{"compound": "MgCo6Ga5", "space_group": "Immm", "method": "r2SCAN", "magnetization M [μB/atom]": 0.00}
{"compound": "LuFe2GeC", "space_group": "Cmcm", "method": "r2SCAN", "magnetization M [μB/atom]": 0.00}
{"compound": "Li2TaNbO6", "space_group": "R3", "method": "r2SCAN", "magnetization M [μB/atom]": 0.00}
{"compound": "AuNp(PO4)2", "space_group": "P-1", "method": "r2SCAN", "magnetization M [μB/atom]": 0.17}
{"compound": "CrGeMoO6", "space_group": "P4_2nm", "method": "r²SCAN+U", "magnetization M [μB/atom]": 0.00}
{"compound": "SrMnS2", "space_group": "Pnma", "method": "r²SCAN+rVV10", "magnetization M [μB/atom]": 0.00}
{"compound": "rhombohedral BiFeO3", "space_group": "R3c", "system": "+1% biaxial strain in the (10-10) plane", "method": "r²SCAN+rVV10", "magnetization M [μB/atom]": 0.00, "experimental value": "BiFeO3 (perovskite): saturation moment per atom 0.01 μB (in a saturating field, 5 K, weak ferromagnetism of canted antiferromagnet, epitaxial film, SQUID magnetometry)"}
{"compound": "Ba5As2O2", "space_group": "Ima2", "method": "r²SCAN+rVV10", "magnetization M [μB/atom]": 0.00}
{"compound": "BaVI4", "space_group": "P2/m", "method": "rev-vdW-DF2", "magnetization M [μB/atom]": 0.50}
{"compound": "Gd2CoSn4", "space_group": "Pnma", "method": "r2SCAN", "remark": "the magnetic order is undecided", "magnetization M [μB/atom]": 0.01}
{"compound": "Fe2PtAu3Ir2", "space_group": "Pmmm", "method": "r2SCAN", "magnetization M [μB/atom]": 1.14}
{"compound": "MnIn3O6", "space_group": "R-3", "method": "r²SCAN+U", "magnetization M [μB/atom]": 0.40}